Simulation summary

| formula | symmetry | system | method | result |
|---|---|---|---|---|
| Ti4NbS8 | R-3m | - | r²SCAN | volume 18 Å³ per atom |
| CuP3O8 | C2/m | - | r²SCAN | gap slope with pressure -127 meV/GPa; calculated gap slope with log volume 2.69 eV; calculated least direct gap slope with log volume 2.59 eV; hydrostatic bulk modulus 21.1 GPa |
| delafossite CuRhO2 | R-3m | carbon atom occupying an oxygen lattice site, in the growth that favours it most | r2SCAN with HSE06 band edges | formation energy with Fermi level at valence band top (charge -2) 6.61 eV |
| PtGe2 | Pnnm | - | r²SCAN | phonon energy below which half of the resistivity at 77 K lies 9.8 meV |